Calculated properties

Formula  Symmetry  Theory  Result
Mn2Rh3Pt3  Pmmm  r²SCAN  plasma frequency 4.28 eV; rms Fermi velocity 3.68 ×10⁵ m/s; resistivity times mean free path 11.1 ×10⁻¹⁶ Ω m²; lowest plasma frequency 3.98 eV; highest plasma frequency 4.46 eV; resistivity times mean free path along best axis 10.7 ×10⁻¹⁶ Ω m²
Sn3PtSc3  #12  r²SCAN  plasma frequency 2.31 eV; rms Fermi velocity 2.91 ×10⁵ m/s; resistivity times mean free path 29.6 ×10⁻¹⁶ Ω m²; lowest plasma frequency 1.76 eV; highest plasma frequency 2.66 eV; resistivity times mean free path along best axis 22.6 ×10⁻¹⁶ Ω m²
ZnZrGe  #139  r²SCAN  plasma frequency 4.13 eV; rms Fermi velocity 5.56 ×10⁵ m/s; resistivity times mean free path 17.7 ×10⁻¹⁶ Ω m²; lowest plasma frequency 3.11 eV; highest plasma frequency 4.56 eV; resistivity times mean free path along best axis 15.0 ×10⁻¹⁶ Ω m²
ZnGa5Sn  P4/mmm  r²SCAN  plasma frequency 8.89 eV; rms Fermi velocity 13.0 ×10⁵ m/s; resistivity times mean free path 8.50 ×10⁻¹⁶ Ω m²; lowest plasma frequency 8.66 eV; highest plasma frequency 9.00 eV; resistivity times mean free path along best axis 8.25 ×10⁻¹⁶ Ω m²
Pt3CaSi2  #12  r²SCAN  plasma frequency 3.85 eV; rms Fermi velocity 5.94 ×10⁵ m/s; resistivity times mean free path 21.0 ×10⁻¹⁶ Ω m²; lowest plasma frequency 2.60 eV; highest plasma frequency 4.72 eV; resistivity times mean free path along best axis 15.3 ×10⁻¹⁶ Ω m²
Ba4CoOs2O12  R-3m  r2SCAN+U  plasma frequency 0.61 eV; rms Fermi velocity 0.91 ×10⁵ m/s; resistivity times mean free path 130 ×10⁻¹⁶ Ω m²; lowest plasma frequency 0.59 eV; highest plasma frequency 0.66 eV; resistivity times mean free path along best axis 114 ×10⁻¹⁶ Ω m²
Ir5CoFe2  #139  r²SCAN  plasma frequency 4.06 eV; rms Fermi velocity 3.00 ×10⁵ m/s; resistivity times mean free path 10.1 ×10⁻¹⁶ Ω m²; lowest plasma frequency 3.44 eV; highest plasma frequency 4.34 eV; resistivity times mean free path along best axis 9.31 ×10⁻¹⁶ Ω m²
AlFe2Si  #221  r²SCAN  plasma frequency 4.86 eV; rms Fermi velocity 3.90 ×10⁵ m/s; resistivity times mean free path 9.16 ×10⁻¹⁶ Ω m²; spin polarisation of current -8 %
AuPdZr4  #65  r²SCAN  plasma frequency 3.68 eV; rms Fermi velocity 4.41 ×10⁵ m/s; resistivity times mean free path 19.5 ×10⁻¹⁶ Ω m²; lowest plasma frequency 3.42 eV; highest plasma frequency 3.81 eV; resistivity times mean free path along best axis 18.0 ×10⁻¹⁶ Ω m²
RuTi2  #63  r²SCAN  plasma frequency 4.01 eV; rms Fermi velocity 3.60 ×10⁵ m/s; resistivity times mean free path 11.9 ×10⁻¹⁶ Ω m²; lowest plasma frequency 3.61 eV; highest plasma frequency 4.43 eV; resistivity times mean free path along best axis 9.19 ×10⁻¹⁶ Ω m²
CeRuSi2  P21/m  r²SCAN  plasma frequency 1.81 eV; rms Fermi velocity 2.03 ×10⁵ m/s; resistivity times mean free path 34.2 ×10⁻¹⁶ Ω m²; lowest plasma frequency 1.63 eV; highest plasma frequency 1.98 eV; resistivity times mean free path along best axis 31.7 ×10⁻¹⁶ Ω m²
IrCaSr2  #62  r²SCAN  plasma frequency 2.16 eV; rms Fermi velocity 3.63 ×10⁵ m/s; resistivity times mean free path 40.1 ×10⁻¹⁶ Ω m²; lowest plasma frequency 2.08 eV; highest plasma frequency 2.30 eV; resistivity times mean free path along best axis 37.1 ×10⁻¹⁶ Ω m²
Nb2V3W  R-3m  r²SCAN  plasma frequency 3.08 eV; rms Fermi velocity 3.74 ×10⁵ m/s; resistivity times mean free path 22.9 ×10⁻¹⁶ Ω m²; lowest plasma frequency 2.77 eV; highest plasma frequency 3.63 eV; resistivity times mean free path along best axis 19.9 ×10⁻¹⁶ Ω m²
BaAg2U2S7  I4/mmm  r2SCAN+rVV10  plasma frequency 0.82 eV; rms Fermi velocity 1.95 ×10⁵ m/s; resistivity times mean free path 168 ×10⁻¹⁶ Ω m²; lowest plasma frequency 0.14 eV; highest plasma frequency 1.00 eV; resistivity times mean free path along best axis 115 ×10⁻¹⁶ Ω m²
GaIn2Pd4Ca  #166  r²SCAN  plasma frequency 5.83 eV; rms Fermi velocity 8.47 ×10⁵ m/s; resistivity times mean free path 13.1 ×10⁻¹⁶ Ω m²; lowest plasma frequency 4.63 eV; highest plasma frequency 6.34 eV; resistivity times mean free path along best axis 11.2 ×10⁻¹⁶ Ω m²
InY2LaC  #123  r²SCAN  plasma frequency 0.80 eV; rms Fermi velocity 1.85 ×10⁵ m/s; resistivity times mean free path 153 ×10⁻¹⁶ Ω m²; lowest plasma frequency 0.77 eV; highest plasma frequency 0.86 eV; resistivity times mean free path along best axis 134 ×10⁻¹⁶ Ω m²